DFT results

Crystal  Space group  System  Method  Remark  Result  expt.
trigonal potassium copper iridium hydride K2CuIrH6  P-3m1  (0001) plane strained biaxially by -0.5%  PBEsol+SOC  without LO-TO splitting  highest zone-center phonon 1943 cm-1  -
orthorhombic intermetallic Sc2PtCu2  Immm  -  r2SCAN  -  shear modulus 34.7 GPa; Young's modulus 95.0 GPa; Poisson ratio 0.37; density 8.31 g/cm³; hydrostatic bulk modulus 118 GPa; universal anisotropy index 2.4  -
orthorhombic Au2GeBi  Pmmn  -  r2SCAN  -  states at Fermi level with spin-orbit coupling 0.40 per eV per atom  -
trigonal Mn3B7O13F boracite  -  -  r2SCAN+U  -  isochoric specific heat at 298 K 0.696 J/(g K)  -
SrCuBi  P63/mmc  -  HSE06  -  theoretical band gap 0.25 eV  -
orthorhombic intermetallic VPd6Au5  Cmmm  -  r2SCAN  -  formation energy -0.17 eV/atom  -
trigonal intermetallic PdAu3Sn6  P3m1  -  r2SCAN  -  shear modulus 17.6 GPa; Young's modulus 49.2 GPa; Poisson ratio 0.40; density 9.91 g/cm³; hydrostatic bulk modulus 82.8 GPa; universal anisotropy index 0.31  -
monoclinic VTl2Br4Cl2  C2/m  -  r2SCAN+U+rVV10  -  electrons per atom (filled shells, Tl 6s) 2.0; band centre from the valence band top (filled shells, Tl 6s) -3.37 eV; electrons per atom (filled shells, Tl 6p) 0.8; electrons per atom (filled shells, V 3d) 3.4; band centre from the valence band top (filled shells, V 3d) -2.58 eV; electrons per atom (filled shells, Br 4p) 5.3  -
TiTe2 (0001) on top of Sr3GaN3 (0001)  -  -  r2SCAN+rVV10  this method failed a lab check: work of separation  work of separation 0.596 J/m²  -
Y8SiTe3Se3  R-3m  neutral Se vacancy, Se-rich  r2SCAN+rVV10  -  formation energy 4.75 eV  -
tetragonal intermetallic ScTa2Ir9  P4/mmm  -  r2SCAN  -  interband ε2 (0.5 eV) 39; interband ε2 (0.75 eV) 28; interband ε2 (1 eV) 28; interband ε2 (1.25 eV) 39; interband ε2 (1.5 eV) 25; interband ε2 (2 eV) 22  -
tetragonal intermetallic MgTa2Ir3  P4/mmm  -  r2SCAN  -  states at Fermi level with spin-orbit coupling 0.62 per eV per atom; cohesive energy with spin-orbit coupling 6.59 eV/atom  -
tetragonal intermetallic VPd5Au4  P4/mmm  -  r2SCAN  -  elastic constant (C11) 242 GPa; elastic constant (C12) 113 GPa; elastic constant (C13) 150 GPa; elastic constant (C33) 209 GPa; elastic constant (C44) 66.9 GPa; elastic constant (C66) 28.1 GPa  -
cubic zirconium rhodium nitride Zr4Rh2N  Fd-3m  -  r2SCAN  -  field gradient Vzz (Rh) 3.26 ×10²¹ V/m²; field gradient's asymmetry (Rh) 0.00; field gradient Vzz (N) 0.51 ×10²¹ V/m²; field gradient's asymmetry (N) 0.00; quadrupole coupling size (N) 0.251 MHz; highest NQR line (N) 0.188 MHz  -
rhombohedral CaSc3B4O12  R32  -  r2SCAN  -  states at the Fermi level per eV per atom of its element (Ca 3d) 0.044; states at the Fermi level per eV per atom of its element (Sc 3d) 0.063; states at the Fermi level per eV per atom of its element (B 2p) 0.011; states at the Fermi level per eV per atom of its element (O 2p) 0.55  -
Ag6Si2O7  C2/m  -  r2SCAN  -  gap slope with pressure 2.1 meV/GPa; theoretical gap slope with log volume -0.17 eV; theoretical least direct gap slope with log volume -0.17 eV; hydrostatic bulk modulus 84.5 GPa  -
tetragonal gallium aluminum antimonide Ga2AlSb3  I-4m2  Sb_Ga center, under the most favorable growth conditions for the defect  r2SCAN+rVV10 with HSE06 band edges  -  formation energy with Fermi level in mid gap 1.54 eV  -
orthorhombic intermetallic BaSrAg3(010) surface  Cmcm  Sr termination above Ag  r2SCAN  -  outer atoms move out from slab middle (Sr) 0.00 Å  -
Mn(SCN)2  C2/m  -  r2SCAN+rVV10 and HSE06  -  static dielectric constant 7.7  -
PtCu4Zn3  Pmma  -  r2SCAN  -  unscreened plasma energy of free electrons 6.57 eV; least unscreened plasma energy over polarisations 6.14 eV; lowest plasmon 12.02 eV; plasmonic quality −ε1/ε2 at 633 nm 1.6; sunlight absorbed by an opaque piece 23 %; daylight through a 10 nm film 35 %  -
SrInSn2  P4/mmm  -  r2SCAN  -  interband ε2 (3 eV) 11; interband ε2 (5 eV) 3.8  -
MgO (100) on top of Li3As (10-11)  -  -  r2SCAN+rVV10  -  work of separation 0.876 J/m²; shortest distance across 1.90 Å; interface dipole -0.111 eV  -
Ba4P2S  I-42d  (100) surface  r2SCAN+rVV10  -  surface energy 0.67 J/m2  -
cubanite (Fe2CuS3)  Pnma  -  r2SCAN  -  theoretical least direct gap slope with log volume 0.59 eV; log moment slope with log volume 0.39; hydrostatic bulk modulus 70.0 GPa  bulk modulus = 55.3 GPa (cubanite, single crystal, isothermal, pressure derivative assumed 4, static compression)
C18H10F4N2O5Zn  P-1  -  r2SCAN+rVV10  -  energy above hull 294 meV/atom; cohesive energy 5.27 eV/atom; density 1.96 g/cm³  -
orthorhombic nickel platinum oxide NiPt3O6  Cmmm  -  r2SCAN+U shifted to the HSE06 gap  -  refractive index at long wavelengths 3.13; electronic permittivity 9.78; refractive index at 589 nm 3.10; birefringence at long wavelengths 0.544; birefringence at 589 nm 0.579; onset of direct absorption at 1 per μm 1.22 eV  -
In5AlAs2Sb4  Pm  Sn substituting for In (site 1 of 5), 1 in 10  HSE06  -  theoretical gap between filled and empty levels 0.000 eV  -
orthorhombic intermetallic PtAu2Zn2  Cmmm  -  r2SCAN  -  nearest neighbours (Pt–Zn) 2.66 Å; nearest neighbours (Au–Zn) 2.70 Å  -
cubic Laves phase Al2Ho  -  -  r2SCAN  -  permittivity at 633 nm (ε1) 4.1; permittivity at 633 nm (ε2) 38  -
hexagonal intermetallic HfNi3Ga2  P63/mmc  -  r2SCAN  -  electrons per atom (filled shells, Ga 4p) 2.5; band centre from the Fermi level (filled shells, Ga 4p) -3.88 eV  -
rhombohedral intermetallic Ti2CuAl3  R-3m  -  r2SCAN  -  formation energy -0.45 eV/atom  -
amorphous HfO2–ZrO2–La2O3–Al2O3 (45.5 mol% HfO2, 34.7 mol% ZrO2, 12.6 mol% La2O3, 7.2 mol% Al2O3)  -  -  r2SCAN+rVV10  a learned potential made the glass; this method failed its lab check; its conductivities tend to be low  Allen-Feldman thermal conductivity (100 K) 0.400 W/(m K); Allen-Feldman thermal conductivity (150 K) 0.557 W/(m K); Allen-Feldman thermal conductivity (200 K) 0.673 W/(m K); Allen-Feldman thermal conductivity (250 K) 0.756 W/(m K); Allen-Feldman thermal conductivity (400 K) 0.886 W/(m K); Allen-Feldman thermal conductivity (500 K) 0.926 W/(m K)  -